DFT results

Compound & Space group & Method & Sommerfeld coefficient γ [mJ/(mol K²)] \\
\hline
La2Ni2I & P-6m2 & PBEsol+DMFT & 11.385 \\